DFT results

rhombohedral Mn₂CrSbO₆ (R3) by r2SCAN (remark: the magnetic order is undecided) => magnetic moment 0.00 μB per formula unit
triclinic Ba₂Fe₇O₁₈ (P1̄) by r2SCAN+U => magnetic moment 0.00 μB per formula unit
triclinic Ag₈Mg₃Ga₄WF₂₈ (P1) by r2SCAN => magnetic moment 0.00 μB per formula unit
CrTiO3 (R-3) by r2SCAN (remark: the magnetic order is undecided) => magnetic moment 0.00 μB per formula unit
rhombohedral NbNi₂Be (R3̄m) by r2SCAN => magnetic moment 0.00 μB per formula unit
marcasite iron ditelluride by OFR2 => magnetic moment 0.00 μB per formula unit
trigonal NdGeSbO₆ (P312) by r2SCAN (remark: 4f moments left out) => magnetic moment 0.00 μB per formula unit
Na2UF6 (P321) by HISS (remark: other calculations of this phase find no net moment) => magnetic moment 2.00 μB per formula unit
MnCuAs (Pmm2) by PBE (remark: another spin order may be lower) => magnetic moment 3.47 μB per formula unit
hexagonal Ta₃W₂Si₃ (P6₃/mcm) by PBE => magnetic moment 0.00 μB per formula unit
cubic Co₃Pt (Pm3̄m) by PBE => magnetic moment 5.70 μB per formula unit
tetragonal Mn₄Al₆WO₁₆ (I4̄) by r2SCAN => magnetic moment 0.00 μB per formula unit